{"compound": "tetragonal Al4CuIr", "space_group": "I422", "method": "PBEsol", "mean coefficient of linear thermal expansion at T = 300 K [10⁻⁶/K]": 10.88, "mode-averaged Grüneisen parameter at T = 300 K": 1.760, "isobaric heat capacity at 300 K [J/(mol K)]": 140.82, "entropy S at T = 298.15 K [J/(mol K)]": 173.70}
{"compound": "tetragonal BaPt4Ga2", "space_group": "P4_2/mnm", "method": "r2SCAN", "energy above the convex hull [meV per atom]": 96, "cohesive energy of the solid [eV per atom]": 5.07, "density of states at the Fermi energy [per eV per atom]": 0.47, "Sommerfeld parameter γ from the bare DOS at EF [mJ/(mol K²)]": 7.84, "ρ_calc [g/cm³]": 13.63, "formation energy with SOC [eV per atom]": -0.694}